## NiO4V (#74)
DFT-PBEsol results
magnetic moment per formula unit: 0.00 μB